First-principles data

Task: estimate the HSE06 result for double perovskite Ba2LuNbO6.
Answer: magnetic moment 0.00 μB per formula unit

Task: estimate the r²SCAN result for NaTmTe2 [R-3m, No. 166] (remark: 4f moments left out).
Answer: net magnetisation per formula unit 0.00 μB

Task: estimate the r²SCAN result for Cs4NaNi3O8 [Amm2, No. 38].
Answer: total magnetic moment 0.00 μB/formula unit

Task: estimate the r2SCAN+D4 result for LiAuS [Fddd, No. 70].
Answer: total magnetic moment 0.00 μB per formula unit

Task: estimate the r²SCAN result for La3ZnAl [Cmcm, No. 63].
Answer: total spin moment 1.15 μB per formula unit

Task: estimate the r2SCAN+U+rVV10 result for WCl4 [P-1, No. 2] (remark: the magnetic order is undecided).
Answer: net magnetic moment 2.0 μB per formula unit

Q: What does PBE+D3(BJ) give for NbReS4 [P-6m2, No. 187]?
A: The total magnetic moment is 0.22 μB per formula unit.

Task: estimate the r2SCAN+rVV10 result for CdTe [P6_422, No. 181].
Answer: total magnetic moment per formula unit 0.00 μB

Q: What does r²SCAN give for CaLuCo2C2 [P-4m2, No. 115]?
A: The magnetic moment is 0.00 μB/formula unit.

Task: estimate the r2SCAN+rVV10 result for Rb2TeS [Pnma, No. 62].
Answer: total magnetic moment 0.00 μB per formula unit

Q: What does r2SCAN+rVV10 give for Sc2Ru2Rh4C [I4/mmm, No. 139]?
A: The net magnetic moment is 0.00 μB/formula unit.

Task: estimate the r²SCAN result for CoCuAl3 [C2/m, No. 12].
Answer: magnetic moment 0.00 μB/formula unit